Formula, Space group, Case, Method, Remark, Result
Zr4CoNiP2, "Pm, No. 6", -, r2SCAN meta-GGA, -, max. atomic-sphere spin moment m_s 0.92 Bohr magnetons
C4H14N2O6P2Zn2, "P2_1/c, No. 14", -, r²SCAN+rVV10, -, N-site V_zz -5.31 ×10²¹ V/m²; η_Q(N) 0.45; magnitude of C_Q(N) 2.62 MHz; highest-frequency N NQR line 2.26 MHz; Zn-site V_zz -3.82 ×10²¹ V/m²; η_Q(Zn) 0.77
germanium, "P4_32_12, No. 96", p-type conduction, r²SCAN with spin–orbit coupling, "The undoped crystal's own electrons and holes change the coefficient by 10 μV/K or more up to 10¹⁸ per cm³ at 600 K and up to 10¹⁹ at 900 K, and the second set's often at heavier doping and lower temperature too. Those values hang on the gap, and on giving electrons and holes the same relaxation time. r2SCAN usually makes a gap too narrow. HSE06 gives these bands a gap of 0.93 eV", peak τ-scaled power factor σS²/τ at room temperature under the constraint abs(S) ≥ 100 μV K⁻¹ 21 ×10¹⁰ W/(m K² s)
MnCo3, "Pmmn, No. 59", -, r2SCAN meta-GGA, -, interband ε_2 at 3 eV 16; interband ε_2 at 5 eV 7.0
BaCuPu2N4, "Cmcm, No. 63", -, r2SCAN meta-GGA, -, "Drude plasma energy ħΩ_p 0.97 eV; √⟨v_F²⟩ 1.91 ×10⁵ m/s; resistivity–mean free path product (ρλ) 108 ×10⁻¹⁶ Ω m²; minimum plasma frequency 0.55 eV; ω_p,max 1.21 eV; ρ × λ (best axis) 67.1 ×10⁻¹⁶ Ω m²"
Sr2Ag2SbP, "P-6m2, No. 187", for T = 300 K, r²SCAN+rVV10, -, κ_ph 1.6 W/m-K; lattice thermal conductivity κ_l in the absence of isotopic disorder 1.6 W/m-K; κ_ph with boundary scattering for 100 nm grains 1.2 W/m-K; phononic thermal diffusivity 1.0 mm²/s; isochoric volumetric heat capacity 1.57 MJ/(m³ K); heat-capacity-weighted anharmonic phonon linewidth as a percentage of frequency 3.0
calcium monophosphide, "P-62m, No. 189", "calcium vacancy (V_Ca), Wyckoff position 3g (0.64, 0, 0.5), chemical potential limit giving the lowest defect formation energy", r²SCAN with HSE06 band edges, further charges may be stable, defect formation energy E^f for a mid-gap Fermi level 1.75 eV
Ba2LaAl2P4, "C2/m, No. 12", -, r²SCAN+rVV10, -, incompressibility 53 GPa
BiAm3O3, "C2/m, No. 12", -, r2SCAN meta-GGA, -, orbital-resolved DOS at E_F for Bi 6s (eV⁻¹ per Bi atom) 0.029; orbital-resolved DOS at E_F for Bi 6p (eV⁻¹ per Bi atom) 0.43; orbital-resolved DOS at E_F for Am 6d (eV⁻¹ per Am atom) 0.10; orbital-resolved DOS at E_F for Am 5f (eV⁻¹ per Am atom) 1.06; orbital-resolved DOS at E_F for O 2p (eV⁻¹ per O atom) 0.096
Ca5Bi3O, "I4/mcm, No. 140", -, r2SCAN meta-GGA, -, calculated energy gap 0.00 eV
InGa3Se4Te4, P1, -, BLYP, -, directionally averaged hole effective mass (harmonic mean) 0.388 m0
Hf4Ni3Al16, P4/mmm, -, r2SCAN meta-GGA, -, "Drude plasma energy ħΩ_p 3.82 eV; √⟨v_F²⟩ 4.95 ×10⁵ m/s; resistivity–mean free path product (ρλ) 18.0 ×10⁻¹⁶ Ω m²; minimum plasma frequency 3.14 eV; ω_p,max 4.12 eV; ρ × λ (best axis) 15.9 ×10⁻¹⁶ Ω m²"
FeNi3Ge, "C2/c, No. 15", -, r2SCAN meta-GGA, -, Bader volume averaged over Fe sites 10.3 Å3; Bader volume averaged over Ni sites 11.1 Å3; Bader volume averaged over Ge sites 13.2 Å3
AgAuAl2O4, "P-6m2, No. 187", electrons in the conduction band, r²SCAN with spin–orbit coupling, "The undoped crystal's own electrons and holes change the coefficient by 10 μV/K or more up to 10¹⁸ per cm³ at 600 K and up to 10¹⁹ at 900 K, and the second set's often at heavier doping and lower temperature too. Those values hang on the gap, and on giving electrons and holes the same relaxation time. r2SCAN usually makes a gap too narrow. HSE06 gives these bands a gap of 1.36 eV", (PF/τ)_max (300 K) 4.5 ×10¹⁰ W/(m K² s); (PF/τ)_max (600 K) 12 ×10¹⁰ W/(m K² s); (PF/τ)_max (900 K) 19 ×10¹⁰ W/(m K² s)
Li2C2O4·8H2O, P-1, -, r²SCAN+rVV10, -, crystallographic density D_x 1.78 g cm⁻³; energy above the convex hull of competing phases 38 meV per atom; cohesive energy per atom 4.03 eV/atom
TiPtCuAu, "I-4m2, No. 119", -, r2SCAN meta-GGA, -, calculated band gap including spin-orbit coupling 0.00 eV